* Al2 La1 Pt3 (P6/mmm): optB88-vdW E_f -1.14 eV atom⁻¹
* Al2 Ga1 La2 (C2/m): r²SCAN E_f -0.56 eV atom⁻¹
* C1 Fe2 Ga2 Y1 (P4/mmm): WC (remark: doubtful: it includes the strain energy of another functional's geometry) E_f -0.41 eV atom⁻¹
* Sr2CaGe2N2 (P21/m): r²SCAN E_f -0.83 eV atom⁻¹
* F6 Mn1 Pt1 (R-3): r²SCAN E_f -2.11 eV atom⁻¹
* O12 Sc1 Y7 (C2/c): r²SCAN E_f -3.86 eV atom⁻¹
* SrLa4Pt4 (I4/m): GGA-PBEsol E_f -0.92 eV atom⁻¹
* C8H5NO6 (C2/c): r2SCAN+rVV10 E_f -0.45 eV atom⁻¹
* Rb1 S4 Sb2 Tl1 (C2): SG4 E_f -0.46 eV atom⁻¹
* TaPd6Al (P4/mmm): GGA-PBEsol E_f -0.63 eV atom⁻¹
* Rb1 S2 Tl1 (P-6m2): SCAN+rVV10 E_f -0.74 eV atom⁻¹
* Ni1 O6 Pr2 Ti1 (P21/c): r2SCAN+U E_f -3.18 eV atom⁻¹
* Ag1 Mg4 Sc5 (P4/mmm): r²SCAN E_f -0.08 eV atom⁻¹
* Nb2Sn3Se10 (C2/m): r2SCAN+D3(BJ) E_f -0.61 eV atom⁻¹
* Ag1 Mg2 Ni1 (P4/mmm): GGA-PBEsol E_f -0.17 eV atom⁻¹
* Bi2 Ga2 S5 (P-3m1): r2SCAN+rVV10 E_f -0.45 eV atom⁻¹
* Tl3In2O5(OH)5 (Pmn21): r2SCAN+rVV10 E_f -1.21 eV atom⁻¹
* Cs2 F6 Rb1 Rh1 (Fm-3m): r²SCAN E_f -2.64 eV atom⁻¹
* Ca1 Ni2 O9 P2 (Pnma): r2SCAN+U E_f -2.15 eV atom⁻¹
* As1 B1 Cr1 O1 (Pmc21): r²SCAN E_f -0.69 eV atom⁻¹
* P1 S2 Sc4 (Cmcm): r²SCAN E_f -1.69 eV atom⁻¹
* Cu1 Ga1 Mg2 Te4 (I-42m): r²SCAN E_f -0.67 eV atom⁻¹
* Li5BiS4 (P2/m): HSE E_f -1.16 eV atom⁻¹
* Br6 Ca1 Cs4 (R-3c): r2SCAN+rVV10 E_f -2.15 eV atom⁻¹
* Ge1 Mn1 Zr1 (P4/nmm): r²SCAN E_f -0.67 eV atom⁻¹
* Co3 Si5 Zr2 (Ibam): r²SCAN E_f -0.70 eV atom⁻¹
* Ba5 H1 Sb3 (I4/mcm): r2SCAN+rVV10 E_f -1.22 eV atom⁻¹
* La1 Nb1 S4 (P2/c): r²SCAN E_f -1.67 eV atom⁻¹
* PdSnSe4 (P2/m): r2SCAN+rVV10 E_f -0.38 eV atom⁻¹
* N12 Nb7 Ta1 (Pm): GGA-PBEsol E_f -1.13 eV atom⁻¹
* Ge3 O1 Ti5 (P63/mcm): r²SCAN E_f -1.26 eV atom⁻¹
* La1 P1 S1 Y1 (R3m): r²SCAN E_f -2.15 eV atom⁻¹